Computed values

C$_{6}$H$_{8}$O$_{4}$Zn (space group P2/c) / r2SCAN+rVV10 / elastic stiffness C46: -8.3 GPa
(101) Co$_{2}$SrGe$_{2}$ surface (space group I4/mmm), outermost layer Ge, subsurface Co / DFT (r2SCAN) / displacement of surface germanium atoms away from the middle of the slab: 0.10 Å
GaNiSm$_{3}$S$_{7}$ (space group P6$_{3}$) / DFT (r2SCAN) / shortest Ga–S distance: 2.24 Å / shortest Ni–S distance: 2.44 Å / shortest Sm–S distance: 2.80 Å
P4/nmm SnO (001)/C2/m As$_{2}$Te$_{3}$ (001) / r2SCAN+rVV10 / work of separation per unit area: 0.33 J/m2 / smallest cross-interface atomic separation: 3.22 Å / interfacial dipole energy: -0.28 eV
Ga$_{4}$Au$_{4}$La (space group P4$_{2}$/nmc) / DFT (r2SCAN) / interband part of Im ε(ω) at a photon energy of 0.5 eV: 83 / interband part of Im ε(ω) at a photon energy of 0.75 eV: 51 / interband part of Im ε(ω) at a photon energy of 1 eV: 43 / interband part of Im ε(ω) at a photon energy of 1.25 eV: 43 / interband part of Im ε(ω) at a photon energy of 1.5 eV: 32 / interband part of Im ε(ω) at a photon energy of 2 eV: 24
UCdBa$_{2}$O$_{6}$ (space group Fm-3m), mobile electrons / HSE06 + spin-orbit coupling (remark: The electrons are so heavy that they may hop rather than move in bands, which the calculation assumes) / S (600 K, doping 1e+18 cm⁻³): -811 uV/K / S (600 K, doping 1e+19 cm⁻³): -613 uV/K / S (600 K, doping 1e+20 cm⁻³): -414 uV/K / S (600 K, doping 1e+21 cm⁻³): -209 uV/K
Al$_{7}$AuCa$_{2}$ (space group P4mm) / DFT (PBEsol) / elastic tensor component C$_{33}$: 154.0 GPa / elastic tensor component C$_{44}$: 47.93 GPa / polycrystalline Poisson's ratio ν (Hill average): 0.249 / longitudinal sound velocity v$_{l}$ (polycrystalline): 5.739 km/s / polycrystalline transverse sound velocity: 3.318 km/s / elastic Debye temperature θ$_{D}$: 402.8 K
CaMg6ZnO8 (space group P4/mmm), at 300 K / DFT (r2SCAN) / a-axis lattice thermal conductivity of a single 100 nm grain: 6.6 W/(m K) / κ$_{L}$ ∥ b (within one 100 nm grain): 6.6 W/(m K) / κ$_{L}$ along c in a single 100 nm grain: 6.0 W/(m K)
CoLaTeO$_{6}$ (space group P312) / DFT (r2SCAN) / modulus of rigidity: 62 GPa / Young modulus: 165 GPa
SnCd$_{5}$S$_{4}$Te$_{2}$ (space group P3m1) / DFT (PBEsol) (remark: doubtful: the gap is so narrow that the bands may be crossed or inverted) / calculated E$_{g}$^dir: 0.108 eV
Ga$_{3}$Ca$_{2}$Sr (space group Cmmm) / DFT (r2SCAN) / Re(ε) at 633 nm: -12 / imaginary part of the dielectric function at 633 nm: 12
GaNi$_{8}$Y$_{3}$ (space group R3m) / DFT (r2SCAN) / unscreened free-electron (Drude) plasma energy: 2.63 eV / unscreened plasma energy (minimum over polarisation directions): 2.37 eV / ħω of the lowest plasmon: 13.77 eV / negative of the ratio of the real to the imaginary part of the permittivity at 633 nm: 0.15 / opaque-surface solar absorptance α$_{sol}$: 40 % / VLT (10 nm film): 23 %